DFT results

formula	symmetry	theory	result
Hf3CuAu2Al3	P-62m	r²SCAN	density 11.36 g/cm³; energy above competing phases 10 meV/atom; cohesive energy 5.09 eV/atom; states at Fermi level 0.33 per eV per atom
RuIrP	F-43m	r²SCAN	density 12.75 g/cm³; cohesive energy 6.04 eV/atom; states at Fermi level 0.81 per eV per atom
CaMg4CdN4	P-3m1	r2SCAN+rVV10	density 3.98 g/cm³; energy above competing phases 115 meV/atom; cohesive energy 3.73 eV/atom
Cs2BiInI6	Fm-3m	r2SCAN+rVV10	density 4.67 g/cm³; energy above competing phases 40 meV/atom; cohesive energy 2.56 eV/atom
RbAu3Se2	P-3m1	GGA-PBE	density 7.19 g/cm³; energy above competing phases -40 meV/atom; cohesive energy 2.98 eV/atom
GdSc2Be3Si3	P-6m2	r²SCAN	density 4.12 g/cm³; energy above competing phases 8 meV/atom; cohesive energy 4.80 eV/atom; states at Fermi level 0.38 per eV per atom
LuScB8	Pmc21	r²SCAN	density 5.32 g/cm³; energy above competing phases 16 meV/atom; cohesive energy 6.35 eV/atom; states at Fermi level 0.10 per eV per atom
ScGaO2(OH)2	Pm	r2SCAN+rVV10	density 3.91 g/cm³; cohesive energy 5.16 eV/atom